Calculated properties

[r²SCAN] monoclinic ordered VIrGe0.5Si0.5 (#6), 193Ir Mössbauer effect: average isomer shift relative to Ir metal = 1.62 mm/s
[r²SCAN] hexagonal SrIr4Ga6 (#187), 193Ir Mössbauer effect: average isomer shift relative to Ir metal = 0.51 mm/s